rSCAN predicts that C15 ScNi₂ has a volume of the conventional unit cell (24 atoms) of 320.6 Å³.
r²SCAN predicts that chromium protactinium oxide (CrPa₂O₈) (P1̄) has a volume of the conventional unit cell of 328.9 Å³ and a number of formula units Z of 2.
r²SCAN gives LaCoSn₂ intermetallic (Pnma) a volume of the conventional unit cell of 389.8 Å³ and a number of formula units Z of 4.
r²SCAN gives Sr4Hf3Si(BO3)8 (R-3) a volume of the conventional unit cell (hexagonal axes) of 1394 Å³ and a number of formula units Z of 3.
r2SCAN+rVV10 gives nickel titanium fluoride (NiTiF₆) (P3̄1m) a volume of the conventional unit cell (Z = 2) of 193.3 Å³.
PBEsol predicts that 2H-zinc sulfide has a volume of the conventional unit cell (Z = 2) of 76.90 Å³.
r²SCAN predicts that rhenium aluminum silicide (Re₃Al₂Si₄) (Fmmm) has a volume of the conventional unit cell (36 atoms) of 478.8 Å³.
r²SCAN predicts that Nb₄Ir₃Rh intermetallic (Pmmm) has a volume of the conventional unit cell (8 atoms) of 126.3 Å³.
PBEsol predicts that sodium beryllium arsenide (NaBe₄As₃) (R3̄m) has a volume of the conventional unit cell (hexagonal axes, Z = 3) of 379.2 Å³.
HSE06 gives Fe₂Co intermetallic (I4/mmm) a volume of the conventional unit cell (Z = 2) of 71.84 Å³.
r²SCAN predicts that TiNbAl₆ intermetallic (Cmme) has a volume of the conventional unit cell of 501.7 Å³ and a number of formula units Z of 4.
PBEsol predicts that Hf₅ZrMnMg₅ intermetallic (Imm2) has a volume of the conventional unit cell (Z = 2) of 481.4 Å³.
r²SCAN gives Mg₃Zn₂Sn intermetallic (P4/mmm) a volume of the conventional unit cell of 116.9 Å³ and a number of formula units Z of 1.
PBE gives manganese niobium oxide (MnNbO₄) (I4̄m2) a volume of the conventional unit cell of 148.5 Å³ and a number of formula units Z of 2.
PBE gives ordered Zr₀.₅Ti₀.₅O₂ (I4̄m2) a volume of the conventional unit cell (12 atoms) of 157.4 Å³.
r²SCAN gives Ga₃AlSbAs₃ (Amm2) a volume of the conventional unit cell of 389.9 Å³, a number of atoms in the cell of 16 and a volume per atom of 24.37 Å³.